Calculated properties

r2SCAN gives Hg$_{2}$MgTe$_{3}$ (Cc, #9) an incompressibility of 39 GPa.
SevenNet-l3i5 (machine-learned potential) gives In$_{4}$Ni$_{2}$Pt (R-3m, #166) an incompressibility of 94 GPa.
PET-OMat-S (machine-learned potential) predicts that Mo$_{7}$Cr (P4/mmm, #123) has an incompressibility of 242 GPa.
r2SCAN predicts that Cs$_{2}$AlF$_{5}$ (dicesium pentafluoroaluminate) (Pmn2$_{1}$, #31) has an incompressibility of 25 GPa.
r²SCAN+rVV10 gives VNbCu$_{6}$Te$_{8}$ (P-42m, #111) an incompressibility of 38 GPa.
r2SCAN gives Ga$_{7}$Co$_{5}$Sc (Imm2, #44) an incompressibility of 135 GPa.
r2SCAN predicts that GaPtIrTi (I-4m2, #119) has an incompressibility of 235 GPa.
r2SCAN gives Ba4YMg5 (P4/mmm) an incompressibility of 20 GPa.